Simulation summary

## TiVCr in Amm2
r2SCAN meta-GGA results
energy above hull: 83 meV/atom
cohesive energy: 4.21 eV/atom
states at Fermi level: 1.24 per eV per atom
unenhanced Sommerfeld coefficient: 8.79 mJ/(mol K²)
density: 5.93 g/cm³

## Ti3WCu2 in P4/mmm
r2SCAN meta-GGA results
energy above hull: 71 meV/atom
cohesive energy: 5.02 eV/atom
states at Fermi level: 0.75 per eV per atom
unenhanced Sommerfeld coefficient: 10.56 mJ/(mol K²)
density: 8.40 g/cm³
formation energy with spin-orbit coupling: -0.045 eV/atom

## TiVN in P3m1, (11-20) surface, 5.8 Å film
PBEsol+DMFT results
electronic heat capacity coefficient γ: 15.105 mJ/(mol K²)

## ThCr2Si2-type Fe2TbGe2
PBEsol+DMFT results
electronic heat capacity coefficient γ: 18.660 mJ/(mol K²)

## cerium bromide (CeBr3) in P63/m, no. 176
r2SCAN+U results
vibrational entropy (50 K): 28.4 J/(mol K)
vibrational entropy (100 K): 75.2 J/(mol K)
vibrational entropy (200 K): 137.2 J/(mol K)
vibrational entropy (298 K): 175.6 J/(mol K)
vibrational entropy (600 K): 244.4 J/(mol K)
vibrational entropy (1000 K): 295.2 J/(mol K)

## RuMnV2 in P4/mmm, no. 123
r2SCAN meta-GGA results
energy above hull: 34 meV/atom
cohesive energy: 4.98 eV/atom
states at Fermi level: 0.80 per eV per atom
unenhanced Sommerfeld coefficient: 7.60 mJ/(mol K²)
density: 8.03 g/cm³

## WMo2Cr in F-43m, (110) surface, 4.3 Å film
PBEsol+DMFT results
electronic heat capacity coefficient γ: 17.996 mJ/(mol K²)

## La4Co2Sn5 in C2/m
r2SCAN meta-GGA results
energy above hull: 52 meV/atom
cohesive energy: 4.43 eV/atom
states at Fermi level: 0.34 per eV per atom
unenhanced Sommerfeld coefficient: 8.7 mJ/(mol K²)
density: 7.13 g/cm³
formation energy with spin-orbit coupling: -0.666 eV/atom

## YLa3Rb4S8 in R-3m, no. 166
r2SCAN+rVV10 results
isochoric heat capacity (50 K): 139 J/(mol K)
isochoric heat capacity (100 K): 270 J/(mol K)
isochoric heat capacity (200 K): 357 J/(mol K)
isochoric heat capacity (298 K): 379 J/(mol K)
isochoric heat capacity (600 K): 394 J/(mol K)
isochoric heat capacity (1000 K): 397 J/(mol K)

## Pa3LiNa4Se8 in R-3m, no. 166
r2SCAN+rVV10 results
energy above hull: 34 meV/atom
cohesive energy: 4.55 eV/atom
states at Fermi level: 0.42 per eV per atom
unenhanced Sommerfeld coefficient: 15.7 mJ/(mol K²)
density: 5.82 g/cm³
formation energy with spin-orbit coupling: -1.531 eV/atom

## Cu2SrSiTe4 in I-42m, no. 121, element: Cu
r2SCAN+rVV10, harmonic, at constant volume results
harmonic heat capacity at 298 K by r2SCAN: 190.4 J/(mol K)

## Ba3Rh in Immm
PBEsol+DMFT at 600 K with a fixed double counting results
magnetic ions' share of the states at the poorer edge of the gap by DMFT, taken as 0 if there is no gap or a wide band sets it: 0.00 %
electronic heat capacity coefficient by DMFT: 6.72 mJ/(mol K²)

## InTi3 in Pm-3m, no. 221, (111) facet, 4.7 Å thick
PBEsol+DMFT results
electronic heat capacity coefficient γ: 31.448 mJ/(mol K²)

## AuCoTi2 in P4/mmm, no. 123
PBEsol+DMFT results
electronic heat capacity coefficient γ: 17.132 mJ/(mol K²)

## SrCaNb2O6 in I-42m
PBEsol+DMFT results
electronic heat capacity coefficient γ: 10.59 mJ/(mol K²)

## Tl4AgPu3S8 in R-3m
r2SCAN+rVV10 results
energy above hull: 41 meV/atom
cohesive energy: 4.21 eV/atom
states at Fermi level: 0.56 per eV per atom
unenhanced Sommerfeld coefficient: 21.1 mJ/(mol K²)
density: 7.77 g/cm³
formation energy with spin-orbit coupling: -1.158 eV/atom